Calculated properties

## Ni5InP [P4/mmm]
DFT-r2SCAN results
electrical resistivity at 300 K: 11.4 μΩ-cm

## triclinic ordered Ta0.5Nb0.5OBr2 [P1, #1]
r²SCAN+D4 results
net magnetization: 0.00 Bohr magnetons per atom

## NbRh3 [Pm-3m]
DFT (LDA) results
density of states within about 0.2 eV of the Fermi energy: 0.553 states/eV per atom
average band velocity magnitude at EF: 5.379 10⁵ m/s

## monoclinic BaPb2S3 [C2/m, #12]
r²SCAN+rVV10 results
electron effective mass m*: 0.30 m_e

## β′-AuZn, neutral boron at an interstitial site, 32-atom cell, Au-rich
DFT-PBE results
defect formation energy: 2.50 eV

## tetragonal YAuS2 [P-42_1m, #113]
DFT-r2SCAN results
E_form: -1.42 eV per atom

## BaCo4TiO7 [F-43m]
r²SCAN+U results
maximum local magnetic moment: 2.36 Bohr magnetons
saturation magnetic polarisation Js: 0.00 T
energy of the lowest non-ferromagnetic order relative to the ferromagnetic state: -92 meV per magnetic atom

## tetragonal ZnFeSe2 [P-4m2, #115], +2% uniaxial strain along [001]
rev-vdW-DF2 results
largest local magnetic moment (spin contribution): 2.833 Bohr magnetons
strain energy per atom: 0.527 meV/atom
uniaxial stress (+ tensile, − compressive): 0.415 GPa